crystal & symmetry & functional & result \\
\hline
AsCoV & F-43m & r2SCAN meta-GGA & plasma frequency 2.34 eV; rms Fermi velocity 1.95 ×10⁵ m/s; resistivity times mean free path 18.7 ×10⁻¹⁶ Ω m²; spin polarisation of current 100 % \\
Hf6RuZn5 & Cmmm & r2SCAN meta-GGA & plasma frequency 1.56 eV; rms Fermi velocity 2.91 ×10⁵ m/s; resistivity times mean free path 62.4 ×10⁻¹⁶ Ω m²; lowest plasma frequency 1.21 eV; highest plasma frequency 1.72 eV; resistivity times mean free path along best axis 51.6 ×10⁻¹⁶ Ω m² \\
Ag4Au4Sn & I4/mmm & r2SCAN meta-GGA & plasma frequency 6.69 eV; rms Fermi velocity 10.6 ×10⁵ m/s; resistivity times mean free path 12.1 ×10⁻¹⁶ Ω m²; lowest plasma frequency 6.65 eV; highest plasma frequency 6.76 eV; resistivity times mean free path along best axis 11.0 ×10⁻¹⁶ Ω m² \\
AgLa2PdSb4 & P-4m2 & r2SCAN+rVV10 & plasma frequency 4.01 eV; rms Fermi velocity 5.37 ×10⁵ m/s; resistivity times mean free path 18.5 ×10⁻¹⁶ Ω m²; lowest plasma frequency 2.44 eV; highest plasma frequency 4.60 eV; resistivity times mean free path along best axis 14.7 ×10⁻¹⁶ Ω m² \\
Co2HfZr & P4/mmm & r2SCAN meta-GGA & plasma frequency 4.77 eV; rms Fermi velocity 5.62 ×10⁵ m/s; resistivity times mean free path 12.6 ×10⁻¹⁶ Ω m²; lowest plasma frequency 4.70 eV; highest plasma frequency 4.89 eV; resistivity times mean free path along best axis 11.9 ×10⁻¹⁶ Ω m² \\
Cu3In2Ni3 & Pmmm & r2SCAN meta-GGA & plasma frequency 5.08 eV; rms Fermi velocity 6.21 ×10⁵ m/s; resistivity times mean free path 12.7 ×10⁻¹⁶ Ω m²; lowest plasma frequency 4.08 eV; highest plasma frequency 5.86 eV; resistivity times mean free path along best axis 9.79 ×10⁻¹⁶ Ω m² \\
Cu3MnS4 & Pmn21 & r2SCAN meta-GGA & plasma frequency 1.78 eV; rms Fermi velocity 2.30 ×10⁵ m/s; resistivity times mean free path 39.6 ×10⁻¹⁶ Ω m²; lowest plasma frequency 1.26 eV; highest plasma frequency 2.18 eV; resistivity times mean free path along best axis 29.1 ×10⁻¹⁶ Ω m² \\
CrNa2S6Sb2 & C2/m & r2SCAN meta-GGA & plasma frequency 1.53 eV; rms Fermi velocity 2.57 ×10⁵ m/s; resistivity times mean free path 61.6 ×10⁻¹⁶ Ω m²; lowest plasma frequency 0.60 eV; highest plasma frequency 1.98 eV; resistivity times mean free path along best axis 39.5 ×10⁻¹⁶ Ω m² \\
Bi2Nb4Ni & I4/mcm & r2SCAN meta-GGA & plasma frequency 2.68 eV; rms Fermi velocity 2.49 ×10⁵ m/s; resistivity times mean free path 18.2 ×10⁻¹⁶ Ω m²; lowest plasma frequency 2.09 eV; highest plasma frequency 3.59 eV; resistivity times mean free path along best axis 10.7 ×10⁻¹⁶ Ω m² \\
CoScZr & Cmc2_1 & r2SCAN meta-GGA & plasma frequency 2.33 eV; rms Fermi velocity 2.08 ×10⁵ m/s; resistivity times mean free path 20.2 ×10⁻¹⁶ Ω m²; lowest plasma frequency 2.11 eV; highest plasma frequency 2.52 eV; resistivity times mean free path along best axis 16.2 ×10⁻¹⁶ Ω m² \\
Ba2Ca2Rh & C2/m & r2SCAN+rVV10 & plasma frequency 2.01 eV; rms Fermi velocity 3.14 ×10⁵ m/s; resistivity times mean free path 40.4 ×10⁻¹⁶ Ω m²; lowest plasma frequency 1.95 eV; highest plasma frequency 2.06 eV; resistivity times mean free path along best axis 38.1 ×10⁻¹⁶ Ω m² \\
O2Sb3Sr7 & I4/mmm & r2SCAN+rVV10 & plasma frequency 1.93 eV; rms Fermi velocity 3.74 ×10⁵ m/s; resistivity times mean free path 52.2 ×10⁻¹⁶ Ω m²; lowest plasma frequency 0.99 eV; highest plasma frequency 2.26 eV; resistivity times mean free path along best axis 39.0 ×10⁻¹⁶ Ω m² \\
P4Sn3 & R-3m & r2SCAN+rVV10 & plasma frequency 2.50 eV; rms Fermi velocity 5.13 ×10⁵ m/s; resistivity times mean free path 42.8 ×10⁻¹⁶ Ω m²; lowest plasma frequency 2.44 eV; highest plasma frequency 2.60 eV; resistivity times mean free path along best axis 38.6 ×10⁻¹⁶ Ω m² \\
Hf2Mo3Si & P6_3/mmc & r2SCAN meta-GGA & plasma frequency 4.18 eV; rms Fermi velocity 4.07 ×10⁵ m/s; resistivity times mean free path 12.1 ×10⁻¹⁶ Ω m² \\
LaRhSb2 & P4/nmm & r2SCAN+rVV10 & plasma frequency 3.72 eV; rms Fermi velocity 4.70 ×10⁵ m/s; resistivity times mean free path 19.1 ×10⁻¹⁶ Ω m²; lowest plasma frequency 2.41 eV; highest plasma frequency 4.23 eV; resistivity times mean free path along best axis 15.5 ×10⁻¹⁶ Ω m² \\
Pd12Ag3Al & P4/mmm & r2SCAN meta-GGA & plasma frequency 5.25 eV; rms Fermi velocity 3.88 ×10⁵ m/s; resistivity times mean free path 8.64 ×10⁻¹⁶ Ω m²; lowest plasma frequency 5.23 eV; highest plasma frequency 5.28 eV; resistivity times mean free path along best axis 8.50 ×10⁻¹⁶ Ω m² \\
AuIr2Sn4 & R-3m & r2SCAN meta-GGA & plasma frequency 5.58 eV; rms Fermi velocity 8.37 ×10⁵ m/s; resistivity times mean free path 13.5 ×10⁻¹⁶ Ω m²; lowest plasma frequency 3.81 eV; highest plasma frequency 6.28 eV; resistivity times mean free path along best axis 10.8 ×10⁻¹⁶ Ω m² \\
NbTa2Te6 & C2/m & r2SCAN+rVV10 & plasma frequency 2.21 eV; rms Fermi velocity 3.76 ×10⁵ m/s; resistivity times mean free path 40.1 ×10⁻¹⁶ Ω m²; lowest plasma frequency 1.32 eV; highest plasma frequency 3.29 eV; resistivity times mean free path along best axis 19.3 ×10⁻¹⁶ Ω m² \\
Cu2HfSc3 & P4mm & r2SCAN meta-GGA & plasma frequency 3.15 eV; rms Fermi velocity 2.80 ×10⁵ m/s; resistivity times mean free path 15.2 ×10⁻¹⁶ Ω m²; lowest plasma frequency 2.43 eV; highest plasma frequency 3.45 eV; resistivity times mean free path along best axis 13.1 ×10⁻¹⁶ Ω m² \\
Ge4Ni4Sc2Y & Immm & r2SCAN meta-GGA & plasma frequency 2.59 eV; rms Fermi velocity 3.19 ×10⁵ m/s; resistivity times mean free path 25.9 ×10⁻¹⁶ Ω m²; lowest plasma frequency 1.93 eV; highest plasma frequency 3.23 eV; resistivity times mean free path along best axis 18.6 ×10⁻¹⁶ Ω m² \\
Ba2Bi6Pd & P-3m1 & r2SCAN+rVV10 & plasma frequency 3.65 eV; rms Fermi velocity 4.47 ×10⁵ m/s; resistivity times mean free path 19.0 ×10⁻¹⁶ Ω m²; lowest plasma frequency 2.96 eV; highest plasma frequency 3.95 eV; resistivity times mean free path along best axis 16.2 ×10⁻¹⁶ Ω m² \\
AgAuTiZr & P4mm & r2SCAN meta-GGA & plasma frequency 3.39 eV; rms Fermi velocity 3.78 ×10⁵ m/s; resistivity times mean free path 17.4 ×10⁻¹⁶ Ω m²; lowest plasma frequency 2.93 eV; highest plasma frequency 3.59 eV; resistivity times mean free path along best axis 15.1 ×10⁻¹⁶ Ω m² \\
InLi2MnS4 & P2/m & r2SCAN meta-GGA & plasma frequency 1.90 eV; rms Fermi velocity 3.32 ×10⁵ m/s; resistivity times mean free path 47.2 ×10⁻¹⁶ Ω m²; lowest plasma frequency 1.44 eV; highest plasma frequency 2.18 eV; resistivity times mean free path along best axis 37.0 ×10⁻¹⁶ Ω m² \\
BCoNb & P-62m & r2SCAN meta-GGA & plasma frequency 2.52 eV; rms Fermi velocity 2.84 ×10⁵ m/s; resistivity times mean free path 22.8 ×10⁻¹⁶ Ω m²; lowest plasma frequency 1.64 eV; highest plasma frequency 3.70 eV; resistivity times mean free path along best axis 10.6 ×10⁻¹⁶ Ω m² \\
As3CaFe4 & Pnma & r2SCAN meta-GGA & plasma frequency 1.67 eV; rms Fermi velocity 1.87 ×10⁵ m/s; resistivity times mean free path 36.1 ×10⁻¹⁶ Ω m²; lowest plasma frequency 1.12 eV; highest plasma frequency 2.29 eV; resistivity times mean free path along best axis 20.6 ×10⁻¹⁶ Ω m² \\
Ba4Ag & Pm-3m & r2SCAN meta-GGA & plasma frequency 1.97 eV; rms Fermi velocity 3.62 ×10⁵ m/s; resistivity times mean free path 47.9 ×10⁻¹⁶ Ω m² \\
CaY2Zr3N6 & C2/m & r2SCAN meta-GGA & plasma frequency 5.02 eV; rms Fermi velocity 8.07 ×10⁵ m/s; resistivity times mean free path 16.2 ×10⁻¹⁶ Ω m²; lowest plasma frequency 4.88 eV; highest plasma frequency 5.14 eV; resistivity times mean free path along best axis 15.2 ×10⁻¹⁶ Ω m² \\
Fe2Pd6B & Fm-3m & r2SCAN meta-GGA & plasma frequency 2.73 eV; rms Fermi velocity 3.74 ×10⁵ m/s; resistivity times mean free path 25.9 ×10⁻¹⁶ Ω m² \\
AlGa4Zn2 & R-3m & r2SCAN meta-GGA & plasma frequency 10.10 eV; rms Fermi velocity 13.6 ×10⁵ m/s; resistivity times mean free path 6.98 ×10⁻¹⁶ Ω m²; lowest plasma frequency 10.08 eV; highest plasma frequency 10.16 eV; resistivity times mean free path along best axis 6.89 ×10⁻¹⁶ Ω m² \\
ReRh2Ti3 & P4/mmm & r2SCAN meta-GGA & plasma frequency 4.26 eV; rms Fermi velocity 4.20 ×10⁵ m/s; resistivity times mean free path 11.9 ×10⁻¹⁶ Ω m²; lowest plasma frequency 3.29 eV; highest plasma frequency 4.67 eV; resistivity times mean free path along best axis 9.88 ×10⁻¹⁶ Ω m² \\
Ag2BaCa & P4/mmm & r2SCAN meta-GGA & plasma frequency 4.35 eV; rms Fermi velocity 5.49 ×10⁵ m/s; resistivity times mean free path 15.4 ×10⁻¹⁶ Ω m²; lowest plasma frequency 4.27 eV; highest plasma frequency 4.48 eV; resistivity times mean free path along best axis 15.2 ×10⁻¹⁶ Ω m² \\
Ce2O2P & P-3m1 & r2SCAN meta-GGA & plasma frequency 0.52 eV; rms Fermi velocity 0.42 ×10⁵ m/s; resistivity times mean free path 79.1 ×10⁻¹⁶ Ω m²; lowest plasma frequency 0.05 eV; highest plasma frequency 0.64 eV; resistivity times mean free path along best axis 52.9 ×10⁻¹⁶ Ω m² \\